melt-quenched amorphous tantalum-oxygen (28.6 at.% Ta and 71.4 at.% O), Au at the Ta position (Au_Ta), mean across sites; DFT-HSE06 (remark: this method failed its lab check; a learned potential made the glass); effective U for charge state -3 -0.51 eV
melt-quenched amorphous tungsten-oxygen (25 at.% W and 75 at.% O), O self-interstitial (O_i), mean across sites; DFT-HSE06 (remark: this method failed its lab check; a learned potential made the glass); effective U for charge state 0 0.58 eV; effective U for charge state -1 -1.19 eV